Calculated properties

## Y5Ge6 [Cmmm]
r²SCAN results
unscreened plasma energy of free electrons: 3.26 eV
least unscreened plasma energy over polarisations: 1.93 eV
lowest plasmon: 15.20 eV
sunlight absorbed by an opaque piece: 48 %
daylight through a 10 nm film: 29 %
width of hyperbolic range: 0.00 eV

## YBiO₃ [R3c]
r²SCAN results
specific heat at 300 K: 0.304 J/(g K)

## CaIrSb [Pnma]
r²SCAN results
quadrupole coupling size (Sb): 162 MHz
highest NQR line (Sb): 48.7 MHz

## Ni2PtCu [I-4m2]
r²SCAN results
resistivity times mean free path along worst axis: 10.9 ×10⁻¹⁶ Ω m²
spin polarisation of current: 52 %

## Ac₅Ni₂Pd₂In [Cmcm]
r²SCAN results
density: 9.06 g/cm³
cohesive energy: 4.22 eV/atom
states at Fermi level: 0.697 per eV per atom

## SiS₂ (silicon disulfide) [P3₂21], P = 4.5 GPa
HSE06 results
lowest optical phonon at the zone centre (negative if imaginary): 77.57 cm⁻¹

## SrNi5Si2 [Immm]
r²SCAN results
absorption of a small sphere in water (400 to 700 nm): 22 μm²/μm³
absorption of a small sphere in water (700 to 1350 nm): 5.0 μm²/μm³

## 2H-tungsten diselenide, Re–vacancy complex (Re_W–V_Se)
HSE06 results
net spin moment (charge +1): 0 μB
net spin moment (charge 0): 1 μB
net spin moment (charge -1): 0 μB

## Y₂MgAu₃ [P3̄m1]
r²SCAN results
states at Fermi level with spin-orbit coupling: 0.44 per eV per atom

## goethite (FeO(OH)) [Pnma]
r²SCAN+U results
rms displacement along one axis at 298 K (Fe): 0.066 Å
rms displacement along one axis at 298 K (O): 0.075 Å
rms displacement along one axis at 298 K (H): 0.137 Å

## AuCu₂In [I4̄m2]
PET-OMat-S (machine-learned potential) results
volume: 15.8 Å³ per atom

## Si3C2Sn [P3m1], O substituting for C (site 2 of 4), 1 in 12
PBEsol results
density of states within about 0.4 eV of the Fermi level: 0.151 states/eV per atom

## InCu [Pmma]
AM05 results
remark: doubtful: it includes the strain energy of another functional's geometry
formation energy: 0.09 eV per atom

## NbPdP [Pnma]
r²SCAN results
formation energy: -0.73 eV per atom

## (110)-oriented BaSi₆ON₈ surface [Imm2], terminated by a half-occupied layer of Ba over N
r²SCAN results
outer atoms move out from slab middle (Ba): -0.47 Å

## Hg₄Te₃S [R3m]
r²SCAN+rVV10 results
absorption of a small sphere in water (400 to 700 nm): 13 μm²/μm³
absorption of a small sphere in water (700 to 1350 nm): 2.8 μm²/μm³